Computed values

compound & symmetry & theory & volume of the conventional unit cell (Z = 1) [Å³] \\
\hline
Zr6Sn2Ge & P-62m & r2SCAN meta-GGA & 198.9 \\